{"compound": "RhSbP", "space_group": "P21/c", "system": "electrons", "method": "r2SCAN + SOC", "remark": "The undoped crystal's own electrons and holes change the coefficient by 10 μV/K or more up to 10¹⁹ per cm³ at 600 K and up to 10²⁰ at 900 K, and the second set's often at heavier doping and lower temperature too. Those values, of which some even have their sign reversed, hang on the gap, and on giving electrons and holes the same relaxation time. r2SCAN usually makes a gap too narrow. HSE06 gives these bands a gap of 0.71 eV", "peak relaxation-time-normalized power factor at room temperature [×10¹⁰ W/(m K² s)]": 25, "peak relaxation-time-normalized power factor at 600 K [×10¹⁰ W/(m K² s)]": 65, "peak relaxation-time-normalized power factor at 900 K [×10¹⁰ W/(m K² s)]": 93}
{"compound": "UNi₂As₂(100) surface", "space_group": "No. 129", "system": "8.3 Å thick layer", "method": "LDA", "total magnetic moment per atom [μB/atom]": 0.4}